First-principles data

LaYH6O6 (P-6) by MACE-MPA-0 (machine-learned potential) -> unit cell volume (Z = 1) 135.2 Å³
SrIrAl4Si2 (P4/mmm) by DFT-PBE -> unit cell volume 150.0 Å³, number of atoms in the cell 8
La2Pt3InGe4 (P-4m2) by DFT-r2SCAN -> unit cell volume 202.7 Å³, number of formula units Z 1
Ca4Au4AlCd (Pmmm) by DFT-r2SCAN -> unit cell volume 239.2 Å³, number of formula units Z 1, volume per atom 23.92 Å³
PrGaSe2 (Pm) by DFT-PBEsol -> unit cell volume (4 atoms) 90.52 Å³, volume per atom 22.63 Å³
ordered NbMoS3.5Se0.5 (Cm) by rev-vdW-DF2 -> unit cell volume 452.6 Å³, number of atoms in the cell 24, volume per atom 18.86 Å³
gallium(III) arsenide by PBE+D3(BJ) -> unit cell volume (8 atoms) 187.4 Å³
CuAuGe (Pmm2) by DFT-r2SCAN -> unit cell volume 313.6 Å³, number of atoms in the cell 18